Computed values

CdSSe (Se fraction 0.9375)/AlSb heterostructure, (110) orientation, at the in-plane lattice constant of Zn₀.₅₆₂₅Mg₀.₄₃₇₅Te; HSE06+SOC (remark: this method failed a lab check: barrier for electrons); conduction-band edge of AlSb above that of CdS₀.₀₆₂₅Se₀.₉₃₇₅ 1.394 eV
BaTm₂ZnO₅ (Pnma, No. 62), at 600 K; r²SCAN; frequency below which phonons contribute 50% of κL 51 cm⁻¹; frequency below which phonons contribute 90% of κL 172 cm⁻¹
Ag₃AuO₆ (P1, No. 1); GGA-PBEsol; Debye temperature from elastic constants 305.8 K
TiSnO₃ (P2₁/m, No. 11), Ti_Sn; r2SCAN+rVV10 with HSE06 band edges; number of singly occupied orbitals in the +2 charge state 0.00; number of singly occupied orbitals in the +1 charge state 1; number of singly occupied orbitals in the -2 charge state 2; number of singly occupied orbitals in the -3 charge state 3